ordered Sn2Sb0.5As2.5 [I4/mmm], 119Sn Mössbauer spectrum; DFT (r2SCAN); average Mössbauer isomer shift (IS) referenced to CaSnO3 or SnO2: 2.56 mm/s
YLaAsSb [R3m], (11-20) facet, 6.5 Å film; AM05 (remark: doubtful: the gap is so narrow that the bands may be crossed or inverted); calculated band gap: 0.04 eV
CuPd14Mg [Amm2]; DFT (r2SCAN); number of electrons in occupied 4d states per Pd atom: 9.3; occupied Pd 4d band center relative to the Fermi level: -2.56 eV; number of electrons in occupied 3d states per Cu atom: 9.8; occupied Cu 3d band center relative to the Fermi level: -2.03 eV
CsBeCl3 [C2/m]; r²SCAN+rVV10; elastic stiffness constant C11: 23.2 GPa; elastic stiffness constant C12: 12.6 GPa; elastic stiffness constant C13: 9.8 GPa; elastic stiffness constant C22: 30.9 GPa; elastic stiffness constant C23: 14.5 GPa; elastic stiffness constant C33: 23.1 GPa
IrSb2 [P21/c]; DFT (r2SCAN); frequency of the most intense IR-active phonon: 172 cm-1; integrated intensity of the strongest infrared absorption band: 244 km/mol; total infrared intensity: 926 km/mol; maximum polar LO phonon wavenumber: 234 cm-1
Cu9CrSc2 [P4/mmm], on the lattice of Sc2CrNi9; AM05; total magnetic moment per atom: 0.35 μB per atom
MgCd2ZnO4 [R3m], +3.6% shear strain between [0001] and [11-20]; DFT (PBEsol); frequency of the lowest Γ-point optical mode (negative values denote imaginary frequencies): 26.86 cm-1
Cd2GeSe4 [I-42m]; MACE-MPA-0 (machine-learned potential); C44: 17.80 GPa; polycrystalline Poisson's ratio ν (Hill average): 0.299; aggregate compressional wave velocity V_P: 2.891 km s⁻¹; transverse sound velocity v_t of the polycrystalline aggregate: 1.548 km s⁻¹; elastic Debye temperature θ_D: 165.7 K
γ′-trinickel aluminide, Au-for-Ni substitution (Au_Ni), 1 in 24; rev-vdW-DF2 (remark: doubtful: it includes the strain energy of another functional's geometry); ΔE_sub: 0.41 eV
NiBiB3O7 [Aem2]; r²SCAN+U and HSE06 (remark: signs depend on the cell's orientation); piezoelectric coefficient e15: 0.48 C m⁻²; piezoelectric coefficient e24: 0.86 C m⁻²; piezoelectric coefficient e31: 0.93 C m⁻²; piezoelectric coefficient e32: 1.32 C m⁻²; piezoelectric coefficient e33: 1.41 C m⁻²
TaHf2C2N [P3m1], (11-20) facet, 8.0 Å film; hybrid DFT (HSE06) (remark: doubtful: it includes the strain energy of another functional's geometry); specific surface energy: 3.39 J/m2
SnNi6Sb [Pmm2]; DFT (r2SCAN); average QTAIM charge of Ni: -0.14 e; average QTAIM charge of Sn: 0.52 e; average QTAIM charge of Sb: 0.30 e
Rb7GdFe6O34P8 [P-1]; r²SCAN+U shifted to the HSE06 gap; long-wavelength refractive index: 1.70; optical permittivity ε_opt: 2.89; n(589 nm): 1.73; birefringence in the long-wavelength limit: 0.039; Δn(589 nm): 0.050; Abbe coefficient: 26
Hf2PdS4 [C2/m], H at an interstitial site (H_i); r²SCAN, against HSE06's band edges; donor level below the CBM: 0.06 eV; acceptor transition level relative to the valence band maximum: 1.08 eV; distance of the deepest charge transition level from the closer band edge: 0.06 eV; H⁺ interstitial formation energy at the valence band edge: 0.71 eV
Hg4CdSe3Te2 [Imm2], -0.8% biaxial strain in the (001) plane; Stillinger-Weber (force field) (remark: without LO-TO splitting); top zone-centre optical mode: 234 cm-1
P63/mmc Hf (0001)/I4/mmm Ba2HfS4 (110) interface, coincidence cell 2; r²SCAN+rVV10 (remark: this method failed a lab check: work of separation); work of interfacial separation: 2.02 J/m2
AuAg2RhBa8 [P2/m]; DFT (r2SCAN); shortest Ba–Rh bond length: 3.06 Å; shortest Ba–Au bond length: 3.27 Å; shortest Ba–Ag bond length: 3.34 Å
Zn3Mg3S2Te4 [P1]; hybrid DFT (HSE06); maximum zone-centre phonon frequency ω_max of the modelled cell: 347.8 cm-1; energy of mixing ΔE_mix (reference states: Zn3STe2 and Mg3STe2, both in space group Imm2): 29.87 meV atom⁻¹
SnK2P2 [Ibam]; r²SCAN+rVV10; volume per atom: 30.9 Å³/atom
TaHfSe4 [P-3m1], +1% biaxial strain in the (0001) plane; r²SCAN+D3(BJ); calculated band gap: 0.00 eV
Pd3NiMg4 [R-3m]; DFT (r2SCAN); shortest Mg–Pd bond length: 2.66 Å; shortest Mg–Ni bond length: 2.67 Å
4H-silicon carbide [P63mc], B–vacancy complex (B_Si–V_Si); hybrid DFT (HSE06) (remark: B_Si–v_Si can rearrange into a lower defect; another spin is within 0.1 eV); net spin moment at charge -1: 0 μB; net spin moment at charge -2: 3 μB; net spin moment at charge -3: 2 μB
Sc2YO4 [Cmcm]; DFT (r2SCAN); compression modulus: 184 GPa
LuSi/InGaP2 (110); r²SCAN with HSE06 band edges (remark: this method failed its lab check); Φ_Bn: 0.73 eV; Φ_Bp: 1.00 eV